Crystal & Symmetry & System & Functional & Remark & Result \\
\hline
Mn5Ti3O16 & Cm, #8 & - & r2SCAN+U & - & elastic modulus c11 295 GPa; elastic modulus c12 94.2 GPa; elastic modulus c13 84.7 GPa; elastic modulus c22 310 GPa; elastic modulus c23 82.9 GPa; elastic modulus c33 209 GPa \\
In3GaTeS3 & Pm, #6 & +1.5% (001) biaxial strain & GGA-PBEsol & - & energy relative to the unstrained structure 2.060 meV atom⁻¹; mean in-plane normal stress in the tension-positive convention 0.863 GPa \\
K2Zr(IO3)6 & R-3 & holes & r2SCAN + SOC & - & 600 K Seebeck coefficient when doped to 1e+18 carriers per cubic centimeter 725 uV/K; 600 K Seebeck coefficient when doped to 1e+19 carriers per cubic centimeter 527 uV/K; 600 K Seebeck coefficient when doped to 1e+20 carriers per cubic centimeter 329 uV/K; 600 K Seebeck coefficient when doped to 1e+21 carriers per cubic centimeter 134 uV/K \\
Y9Al3O2 & P-3m1, #164 & - & r²SCAN & - & density of states at the Fermi level 0.62 per eV per atom \\
KScPuCl6 & P-31c, #163 & - & r2SCAN+U & - & formation energy from the elements -2.36 eV per atom \\
CaCO3(10-14) with an Y2BiO2(001) overlayer & - & - & r2SCAN+rVV10 & this method failed a lab check: work of separation & work of separation per unit area 0.761 J m-2 \\
Y2BiSbSe6 & Pm, #6 & in the unit cell of Y2BiSbS6 & GGA-PBEsol & doubtful & mean electronic dielectric constant ε_∞ 16.79; orientationally averaged refractive index in the long-wavelength limit 4.098 \\
bromellite (BeO) & - & (V(Be) + V(O)) complex & HSE & v_Be–v_O(-4) is lower with its parts further apart; v_Be–v_O(-4) may not be converged & (−2/−4) charge transition level above the VBM 9.49 eV; (−2/−4) charge transition level below the CBM 0.08 eV \\
H4GeNCl3 & R3, #146 & - & r2SCAN+rVV10 & - & compression modulus 13 GPa \\
AgAl3As2Te2 & P-4m2, #115 & 300 K & r2SCAN+rVV10 & - & median v_g (heat carriers, lowest-κ direction) 1.7 km s⁻¹; median relaxation time τ of the heat carriers in the most thermally resistive direction 46 ps \\
Ba2Zr2S5 & P4/mmm, #123 & - & SCAN & - & cell volume per atom 25.8 A^3/atom \\
Ta2O3(TeO3)2 & P21/c, #14 & - & the Bethe-Salpeter equation (on r2SCAN's bands) & - & Bethe-Salpeter binding energy E_b of the first singlet exciton 0.686 eV; exciton singlet–triplet splitting 122.7 meV; oscillator strength f of the lowest-energy bright exciton, maximized over light polarization 0.6 per nm³; total oscillator strength density of the lowest-lying bright exciton 0.20 per nm³; energy of the first non-dark singlet exciton relative to the lowest singlet 44 meV; first bright exciton energy above S_1 103 meV \\
MgZn2SSe2 & P3m1 & - & r²SCAN & - & formation energy from the elements -1.07 eV per atom \\
KLi2AcCl6 & R3 & - & r2SCAN+rVV10 & - & average net Bader charge per K atom 0.87 e; average net Bader charge per Li atom 0.91 e; average net Bader charge per Ac atom 2.29 e; average net Bader charge per Cl atom -0.83 e \\
ordered RuSi0.5Ge0.5 & P21, #4 & - & r²SCAN & - & G_H 99.91 GPa; aggregate Young's modulus Y (VRH) 257.3 GPa; VRH Poisson's ratio 0.288; longitudinal sound speed in the polycrystalline material 6.037 km s⁻¹; S-wave velocity of the polycrystalline material 3.295 km s⁻¹ \\
MnPS3 & P-31m, #162 & - & PBEsol+U & - & static dielectric constant κ 9.2 \\
BaMgPt2Si & I-4m2, #119 & - & HSE & - & compression modulus 76 GPa \\
Sc6SiSe2S3 & C2/m, #12 & - & r²SCAN & - & ω_p 3.80 eV; square root of the mean-square Fermi velocity 4.90 ×10⁵ m/s; resistivity–mean free path product (ρλ) 17.9 ×10⁻¹⁶ Ω m²; ħω_p,min 3.50 eV; Drude plasma energy (maximum over directions) 4.19 eV; ρλ along the most favorable axis 15.3 ×10⁻¹⁶ Ω m² \\
PdRh3Mo2O12 & Cmm2, #35 & - & r2SCAN+U & - & formation energy from the elements -1.35 eV per atom \\
Sr2Mn3As2O2 & I4/mmm, #139 & - & r²SCAN & - & partial DOS of Sr 4d states at E_F per eV and Sr atom 0.13; partial DOS of Mn 3d states at E_F per eV and Mn atom 0.54; partial DOS of As 4s states at E_F per eV and As atom 0.003; partial DOS of As 4p states at E_F per eV and As atom 0.015; partial DOS of O 2p states at E_F per eV and O atom 0.063 \\
Sr5P8 & C2/m & C on P's site, site 4i at 0.29 0 0.74, in the growth that favours it most & r2SCAN+rVV10 with HSE06 band edges & - & defect formation energy of the +2 charge state for E_F at the valence band edge 2.83 eV; defect formation energy of the +1 charge state for E_F at the valence band edge 2.90 eV; defect formation energy of the 0 charge state for E_F at the valence band edge 3.38 eV; defect formation energy of the -1 charge state for E_F at the valence band edge 3.98 eV \\
Mg2GaAl3O8 & R3m & -1.2% biaxial strain in the (10-10) plane & SevenNet-l3i5 (machine-learned potential) & - & energy relative to the unstrained structure 3.138 meV atom⁻¹; mean in-plane normal stress in the tension-positive convention -4.278 GPa \\
As2TeS2 & Pnn2, #34 & gap: HSE06 & the Bethe-Salpeter equation (on r2SCAN's bands) & - & Bethe-Salpeter binding energy E_b of the first singlet exciton 0.103 eV; energy of the first non-dark singlet exciton relative to the lowest singlet 69 meV \\
PtSe & P42/m, #84 & temperature: 300 & r²SCAN & - & r2SCAN-BTE phonon thermal conductivity at 300 K, maximised over all directions 18.12 W/mK; lattice contribution to the thermal conductivity at 300 K (directional average, single isotope per element, r2SCAN + BTE) 17.20 W/mK; r2SCAN four-phonon scattering fraction for heat-carrying modes at 300 K 13 %; phonon mean free path at which the normalized cumulative κ_L reaches 0.5 (BTE with r2SCAN, T = 300 K) 207.4 nm; κ_lat along the a axis at 300 K from the phonon Boltzmann equation in r2SCAN 18.12 W/mK; lattice thermal conductivity along the b axis at 300 K (BTE, r2SCAN) 18.12 W/mK \\